Ag1 Gd1 S1 Se2 Sr1 in Cmcm by r2SCAN+rVV10 → mean Bader charge on silver atoms 0.15 e, mean Bader charge on strontium atoms 1.55 e, mean Bader charge on gadolinium atoms 1.86 e, mean Bader charge on selenium atoms -1.18 e, mean Bader charge on sulfur atoms -1.20 e
Ga2 Mg2 S3 Te2 in P$\bar{3}$m1 by r2SCAN+rVV10 → mean Bader charge on magnesium atoms 1.71 e, mean Bader charge on gallium atoms 0.89 e, mean Bader charge on tellurium atoms -0.49 e, mean Bader charge on sulfur atoms -1.41 e